Computed values

Compound  Space group  System  Functional  Remark  Result
Na3Ba2AgTe4  P-3m1  -  r²SCAN+rVV10  -  density 4.62 g/cm³; energy above competing phases 34 meV/atom; cohesive energy 3.44 eV/atom
scandium zinc selenide Sc6ZnSe2  P-62m  -  PET-OMat-S (machine-learned potential)  -  bulk modulus 73 GPa
V-Fe-Pd compound VFe4Pd  F-43m  -  r2SCAN  -  formation energy -0.04 eV per atom
Sc12C5S  C2/m  -  r2SCAN  -  plasma frequency 1.49 eV; rms Fermi velocity 1.97 ×10⁵ m/s; resistivity times mean free path 48.6 ×10⁻¹⁶ Ω m²; lowest plasma frequency 0.68 eV; highest plasma frequency 1.78 eV; resistivity times mean free path along best axis 35.0 ×10⁻¹⁶ Ω m²
NiGe(001)/MnTiO3(01-12)  -  -  r²SCAN+rVV10  this method failed a lab check: work of separation  work of separation 1.12 J/m²
lead tin zinc selenide Pb2SnZnSe4  Pm  on the lattice of Pb2SnZnS4  r²SCANh  -  computed smallest direct gap 1.835 eV; median energy of the optical transitions 4.555 eV
YSc3O6  Ia-3  -  r2SCAN  -  shear modulus 79.5 GPa; Young's modulus 207 GPa; Poisson ratio 0.30; density 4.21 g/cm³; hydrostatic bulk modulus 175 GPa; universal anisotropy index 0.04
YIrGa4Al  P4/mmm  -  r2SCAN  -  plasma frequency 5.05 eV; rms Fermi velocity 8.24 ×10⁵ m/s; resistivity times mean free path 16.7 ×10⁻¹⁶ Ω m²; lowest plasma frequency 4.28 eV; highest plasma frequency 5.40 eV; resistivity times mean free path along best axis 14.7 ×10⁻¹⁶ Ω m²